Calculations on orthorhombic zinc germanium nitride (Pna2_1) with MACE-MPA-0+D3(BJ) (machine-learned potential) yield a cell volume V of 185.5 Å³ and a number of atoms in the cell of 16.